Simulation summary

r²SCAN+rVV10 with HSE06 band edges predicts that C2/c Y2GeO5(20-1) on P63/mmc MoSe2(0001) has a valence band offset ΔEv (positive if lower in MoSe₂) of -1.88 eV and a conduction band offset ΔEc (positive if lower in MoSe₂) of 2.58 eV.

r²SCAN+rVV10 with HSE06 band edges gives R-3m RbSmO2(0001) on P63/mmc K3Bi(0001) (remark: 4f levels left out) a valence band offset ΔEv (positive if lower in K₃Bi) of -2.97 eV and a conduction band offset ΔEc (positive if lower in K₃Bi) of 1.74 eV.

r²SCAN+rVV10 with HSE06 band edges predicts that tetragonal SrZnF₄(001) grown on tetragonal ZrO₂(100) has a valence band offset ΔEv (positive if lower in ZrO₂) of -2.85 eV and a conduction band offset ΔEc (positive if lower in ZrO₂) of -0.89 eV.

r²SCAN+rVV10 with HSE06 band edges gives orthorhombic Sr₂PdO₃(001) grown on cubic BP(110) a valence band offset ΔEv (positive if lower in BP) of 0.32 eV and a conduction band offset ΔEc (positive if lower in BP) of 0.40 eV.

r²SCAN+rVV10 with HSE06 band edges predicts that cubic SiGe(110) grown on cubic KNiF₃(110) has a valence band offset ΔEv (positive if lower in KNiF₃) of 4.06 eV and a conduction band offset ΔEc (positive if lower in KNiF₃) of -1.18 eV.

r²SCAN+rVV10 with HSE06 band edges gives P213 RuSi(100) on Fm-3m NaF(100) a valence band offset ΔEv (positive if lower in NaF) of 5.24 eV and a conduction band offset ΔEc (positive if lower in NaF) of -2.90 eV.

r²SCAN+rVV10 with HSE06 band edges gives cubic CaO(100) grown on monoclinic ScTaO₄(111̄) a valence band offset ΔEv (positive if lower in ScTaO₄) of 0.86 eV and a conduction band offset ΔEc (positive if lower in ScTaO₄) of 0.38 eV.

r²SCAN+rVV10 with HSE06 band edges gives cubic MnO(100) grown on tetragonal ZnSnSb₂(100) a valence band offset ΔEv (positive if lower in ZnSnSb₂) of -1.02 eV and a conduction band offset ΔEc (positive if lower in ZnSnSb₂) of 1.62 eV.